Computed values

Task: estimate the DFT-r2SCAN result for Ca2SnIrO6 (space group P21/c).
Answer: m$_{e}$* along c 5.2 m_e and m$_{e}$* along b 13 m_e

Task: estimate the r2SCAN+rVV10 result for C$_{28}$H$_{24}$O$_{4}$ (space group P$\bar{1}$).
Answer: effective mass of electrons at an angle of 15° to the crystallographic a axis 2.9 m_e and conduction-band effective mass 15° off the ac-plane normal 10 m_e